ordered In2S1.5Se0.5Te in R3m, No. 160; rVV10; lowest optical phonon at the zone centre (negative if imaginary): -101.6 cm⁻¹
ordered Sn0.2Si0.8C in Cm, No. 8; GFN1-xTB (tight binding); theoretical widest gap near the Fermi level: 1.788 eV; theoretical gap between filled and empty levels: 1.788 eV